Computed values

Within r²SCAN+rVV10, Sr4SiAs4 (P-43n) is found to have a bulk modulus of 49 GPa.
Within MACE-MPA-0 (machine-learned potential), Ag2CaBa2S4 (C2/m) is found to have a bulk modulus of 45 GPa.
Within Stillinger-Weber (force field), ordered HgS0.5Te0.5 (I-42d) is found to have a bulk modulus of 52 GPa.
NbTa2 (I4/mmm) was studied in r2SCAN, where its bulk modulus equals 193 GPa.
RbMnF4·H2O (C2/c) was studied in r²SCAN+U, where its bulk modulus equals 26 GPa.
Within PBEsol, Al3Pt4Ti (P4/mmm) is found to have a bulk modulus of 204 GPa.
C22H44N2O4 (P-1) was studied in r²SCAN+rVV10, where its bulk modulus equals 15 GPa.
Within r2SCAN, In4K4Ge19 (P-43n) is found to have a bulk modulus of 51 GPa.